Compound  Symmetry  System  Theory  Remark  Result
monoclinic BiZnBa2As  P2_1/m, no. 11  T/K = 300  r²SCAN+rVV10  -  frequency below which heat is carried in 100 nm grains (50%) 36 cm-1; frequency below which heat is carried in 100 nm grains (90%) 79 cm-1
trigonal ZrNiBr6  P-31m, no. 162  -  r²SCAN+U+rVV10  -  largest spin moment within a sphere 1.61 μB
4H-AlN(10-10) surface  -  terminated by AlN over Al2N2  r²SCAN  -  surface energy 2.83 J/m²
tetragonal Al2BiSe4  P4/nnc, no. 126  Cl_Se  HSE06  -  transition level above valence band (+1/-1) 2.21 eV; transition level below conduction band (+1/-1) 0.81 eV
Gd4Hf3O12  P-1  -  r²SCAN  -  energy above hull 15 meV/atom; cohesive energy 7.43 eV/atom; density 8.83 g/cm³; formation energy with spin-orbit coupling -3.780 eV/atom
stannite CdCu2SiTe4  -  H_i  the study of a defect (r²SCAN+rVV10, against HSE06's band edges)  -  defect's formation energy in mid-gap, under the growth that favours it 1.57 eV
monoclinic Cr8FeMn3O16  Cm, no. 8  -  r²SCAN+U  -  mean Bader basin volume (Mn) 11.8 Å³; mean Bader basin volume (Fe) 11.6 Å³; mean Bader basin volume (Cr) 7.7 Å³; mean Bader basin volume (O) 12.0 Å³
monoclinic ZnPd2Y8  C2/m, no. 12  -  r²SCAN  -  states at the Fermi level per eV per atom of its element (Y 4d) 1.04; states at the Fermi level per eV per atom of its element (Pd 4d) 0.19; states at the Fermi level per eV per atom of its element (Zn 3d) 0.018
tetragonal Al9Fe2La  I4_1/amd, no. 141  -  r²SCAN  -  field gradient Vzz (La) -6.92 ×10²¹ V/m²; field gradient's asymmetry (La) 0.00; quadrupole coupling size (La) 34.5 MHz; highest NQR line (La) 7.39 MHz; field gradient Vzz (Fe) 3.78 ×10²¹ V/m²; field gradient's asymmetry (Fe) 0.44
triclinic P2TeO7  P-1, no. 2  T/K = 600  r²SCAN+rVV10  -  lattice thermal conductivity 1.4 W/(m K); isotopically pure lattice thermal conductivity 1.4 W/(m K); lattice thermal conductivity in 100 nm grains 1.4 W/(m K); lattice thermal diffusivity 0.53 mm²/s; isochoric heat capacity 2.73 MJ/(m³ K); heat capacity weighted anharmonic linewidth percent of frequency 6.1
orthorhombic IrRhV2  Cmmm, no. 65  -  r²SCAN  -  nearest neighbours (V–Ir) 2.53 Å; nearest neighbours (V–V) 2.58 Å; nearest neighbours (V–Rh) 2.62 Å
triclinic Mo5Cu4O17  P-1, no. 2  -  r²SCAN  -  free path beyond which half of the heat is carried at 300 K by the Boltzmann equation in r2SCAN 27.0 nm; share of the heat-carrying phonons' scattering that is by four-phonon collisions at 300 K by the Boltzmann equation in r2SCAN 13.3 %
tetragonal GaAgGeO4(112) surface  I-4, no. 82  terminated by half a layer of O over 2 O and AgGaGe, from the bulk band edges  r²SCAN  -  surface ionization energy 7.31 eV
CaFe2O4-type Y2SrO4  -  V_Sr, at the chemical potential limit most favorable to the defect  r²SCAN with HSE06 band edges  further charges may be stable  formation energy with Fermi level in mid gap -0.08 eV
triclinic C14H10N2O6V  P-1, no. 2  -  r²SCAN+rVV10  -  magnetisation 0.035 T
I4/mcm Mo2B(101) on R3m MoS2(0001)  -  -  r²SCAN+rVV10  this method failed a lab check: work of separation  work of separation 1.53 J/m²
hexagonal Zn2Ca2LiP3  P6_3/mmc, no. 194  -  r²SCAN  -  electron mass (in the ab plane) 0.17 m_e; electron mass (along c) 3.2 m_e
rhombohedral ordered Rb0.5K0.5ClF6  R-3, no. 148  ε_biax = +2% in the (11-20) plane  PET-OMat-S (machine-learned potential)  -  volume 16.4 Å³ per atom
tetragonal SnV2Nb  P4/mmm, no. 123  -  r²SCAN  -  permittivity at 633 nm (ε1) 4.9; permittivity at 633 nm (ε2) 32
tetragonal BeK2GeTe4  I-4, no. 82  +3% biaxial (001) strain at constant perpendicular cell length  PBEsol  -  computed smallest direct gap 1.346 eV
Ba2MnHfO6  Fm-3m  at 600 K  r²SCAN+U  -  cubic forces at classical thermal displacements percent of harmonic 19; four phonon percent of heat carrying phonons scattering 7; tunnelling percent of conductivity 7
SmCoSi2  Cmcm  (110) surface  r²SCAN  -  adsorption energy of whole NH3 in r2SCAN -1.06 eV
hexagonal ordered Ti2In0.5Al0.5C  P-6m2, no. 187  -  r²SCAN  -  electrons per atom (filled shells, Ti 3d) 2.8; band centre from the Fermi level (filled shells, Ti 3d) -2.21 eV; electrons per atom (filled shells, In 5s) 1.2; band centre from the Fermi level (filled shells, In 5s) -5.51 eV; electrons per atom (filled shells, In 5p) 2.4; band centre from the Fermi level (filled shells, In 5p) -2.93 eV
monoclinic RuLaSr2O6  C2/m, no. 12  -  r²SCAN shifted to the HSE06 gap  -  refractive index at 589 nm (at 37° from c) 2.29; refractive index at 589 nm (at 37° from b) 2.32; refractive index at 589 nm (at 60° from c) 2.33